DFT results

With HSE06, we obtain for V_S[0] in Cd2HgMgS4 (I-42m) (S-rich) an E_f of 2.58 eV.
With r2SCAN+rVV10, we obtain for CoC4N2H4Cl2 (021) (Cmmm) (terminated by 0.5 Cl (out of C2Cl), with 2 H, C2Cl0.5 (out of C2Cl) and CoN2 beneath, from the bulk band edges) a surface ionization energy of 6.01 eV.